We ran r²SCAN+U on Y8WMo7O24 [P1] and found that its mass density is 6.55 g/cm^3 and its decomposition energy ΔEd (compound minus competing phases) is 30 meV per atom.

When ordered Ge0.25Sn0.75S1.75Se0.25 [R3m] is calculated with r2SCAN, the mass density is 4.372 g/cm^3, the mean NN distance is 2.506 Å, the length of lattice vector a is 7.446 Å, the lattice parameter c is 17.37 Å and the average Ge-site bond length (6 nearest neighbors) is 2.443 Å.

We ran r2SCAN on Y2MgMoO6 [P21/c] and found that its mass density is 5.62 g/cm^3, its decomposition energy ΔEd (compound minus competing phases) is 75 meV per atom and its cohesive energy (E_coh) is 6.40 eV/atom.

When WVTiC3 [P-6] is calculated with r2SCAN, the mass density is 8.637 g/cm^3, the mean NN distance is 2.168 Å, the length of lattice vector a is 5.069 Å, the lattice parameter c is 2.753 Å and the average V-site bond length (6 nearest neighbors) is 2.156 Å.

We ran r2SCAN on Sc2VN3 [C2/m] and found that its mass density is 4.84 g/cm^3, its decomposition energy ΔEd (compound minus competing phases) is 47 meV per atom, its cohesive energy (E_coh) is 6.37 eV/atom and its DOS(EF) is 0.15 per eV per atom.

We ran r2SCAN on FePt4 [I4/m] and found that its mass density is 18.71 g/cm^3, its decomposition energy ΔEd (compound minus competing phases) is 66 meV per atom, its cohesive energy (E_coh) is 5.67 eV/atom and its DOS(EF) is 0.99 per eV per atom.

Measurements on RbSb (P212121) find a density of 4.08 g/cm³ (X-ray). We ran r²SCAN+rVV10 on RbSb [P21/c] and found that its mass density is 4.14 g/cm^3, its decomposition energy ΔEd (compound minus competing phases) is -43 meV per atom and its cohesive energy (E_coh) is 2.37 eV/atom.

When V6Ga2C [I4/mmm] is calculated with r2SCAN, the mass density is 6.59 g/cm^3.

When amorphous Ge25As24Te51 is calculated with r²SCAN+rVV10 (remark: a learned potential made the glass), the ρ is 5.27 g/cm^3.

We ran HSE06 on ordered In0.75Ga0.25PO4 [C2] and found that its mass density is 5.842 g/cm^3, its mean NN distance is 1.724 Å, its length of lattice vector a is 9.051 Å, its b-axis length is 10.78 Å, its lattice parameter c is 6.227 Å and its β (conventional cell) is 132.0 °.

When Sc3BN [R-3m] is calculated with PBEsol, the mass density is 3.62 g/cm^3, the decomposition energy ΔEd (compound minus competing phases) is 24 meV per atom and the DOS(EF) is 0.70 per eV per atom.

We ran r²SCAN+rVV10 on Zn5In2Te8 [C2] and found that its mass density is 5.70 g/cm^3, its decomposition energy ΔEd (compound minus competing phases) is 15 meV per atom and its cohesive energy (E_coh) is 2.74 eV/atom.

When HfTa3N6 [P21/m] is calculated with r2SCAN, the mass density is 12.29 g/cm^3, the cohesive energy (E_coh) is 7.27 eV/atom and the DOS(EF) is 0.20 per eV per atom.

When CsNb18C9O6 [P-31m] is calculated with r2SCAN, the mass density is 6.62 g/cm^3, the decomposition energy ΔEd (compound minus competing phases) is 15 meV per atom, the cohesive energy (E_coh) is 7.16 eV/atom and the DOS(EF) is 0.30 per eV per atom.

We ran r2SCAN on ScMoGaGe3 [C2] and found that its mass density is 7.26 g/cm^3, its decomposition energy ΔEd (compound minus competing phases) is 137 meV per atom, its cohesive energy (E_coh) is 4.29 eV/atom and its DOS(EF) is 0.39 per eV per atom.

Experiment gives MoN (hexagonal) a density of 9.2 g/cm³ (298 K). We ran r2SCAN on δ3-MoN and found that its mass density is 9.09 g/cm^3.

We ran r2SCAN on Th3Pd2Si4 [C2/m] and found that its mass density is 8.95 g/cm^3, its decomposition energy ΔEd (compound minus competing phases) is -22 meV per atom, its cohesive energy (E_coh) is 5.93 eV/atom and its DOS(EF) is 0.40 per eV per atom.

We ran r²SCAN+rVV10 on amorphous 52.7Al2O3·25.9Y2O3·21.4HfO2 (remark: a learned potential made the glass) and found that its ρ is 4.71 g/cm^3.

When amorphous Hf52Sc24Si17Al7 oxynitride with 50% N is calculated with r²SCAN+rVV10 (remark: a learned potential made the glass), the ρ is 7.21 g/cm^3.

We ran r2SCAN on TaV2W2Si10 [P6222] and found that its mass density is 7.77 g/cm^3, its decomposition energy ΔEd (compound minus competing phases) is 34 meV per atom, its cohesive energy (E_coh) is 5.70 eV/atom and its DOS(EF) is 0.37 per eV per atom.

We ran r2SCAN on HfCo4Au [F-43m] and found that its mass density is 12.8 g/cm^3.

When Sr6La3Ga2GeV6O27 [P-31m] is calculated with r2SCAN, the mass density is 6.08 g/cm^3, the decomposition energy ΔEd (compound minus competing phases) is 48 meV per atom, the cohesive energy (E_coh) is 6.01 eV/atom and the DOS(EF) is 0.23 per eV per atom.

When LiCaSn [P-6m2] is calculated with r2SCAN, the mass density is 3.67 g/cm^3, the decomposition energy ΔEd (compound minus competing phases) is -4 meV per atom and the DOS(EF) is 0.35 per eV per atom.

We ran HSE06 on Al3GaP2Sb2 [C2] and found that its mass density is 3.876 g/cm^3, its mean NN distance is 2.453 Å, its length of lattice vector a is 12.92 Å, its b-axis length is 5.818 Å, its lattice parameter c is 5.819 Å and its β (conventional cell) is 116.7 °.

We ran r2SCAN on CaTaSiO4N [C2/c] and found that its mass density is 5.49 g/cm^3, its decomposition energy ΔEd (compound minus competing phases) is 123 meV per atom and its cohesive energy (E_coh) is 6.60 eV/atom.

We ran r2SCAN on Ba3Ni2O7 [I4/mmm] and found that its mass density is 6.58 g/cm^3, its cohesive energy (E_coh) is 4.85 eV/atom and its DOS(EF) is 0.669 per eV per atom.

When GeRu2O6 [Immm] is calculated with r2SCAN, the mass density is 7.53 g/cm^3, the decomposition energy ΔEd (compound minus competing phases) is 272 meV per atom and the cohesive energy (E_coh) is 4.85 eV/atom.

We ran r2SCAN on K4Ag6BaF24 [P1] and found that its mass density is 3.87 g/cm^3, its decomposition energy ΔEd (compound minus competing phases) is 39 meV per atom and its cohesive energy (E_coh) is 3.16 eV/atom.

We ran r²SCAN+rVV10 on amorphous Ge37Te36Se27 (remark: a learned potential made the glass) and found that its ρ is 4.978 g/cm^3, its Young's modulus E is 21.712 GPa, its mean coordination number ⟨r⟩ is 2.760, its mean bond distance is 2.552 Å and its formation energy relative to the pure elements is -0.048 eV/atom.

When Cu2Au2TiO4 [P42/n] is calculated with r²SCAN+U, the mass density is 6.46 g/cm^3 and the decomposition energy ΔEd (compound minus competing phases) is 333 meV per atom.

When A15 Nb3Ga is calculated with r2SCAN, the mass density is 8.40 g/cm^3, the cohesive energy (E_coh) is 5.77 eV/atom and the DOS(EF) is 1.545 per eV per atom.

When CoNi2Sn2 [Pnma] is calculated with r2SCAN, the mass density is 9.19 g/cm^3, the decomposition energy ΔEd (compound minus competing phases) is 74 meV per atom, the cohesive energy (E_coh) is 4.17 eV/atom and the DOS(EF) is 0.37 per eV per atom.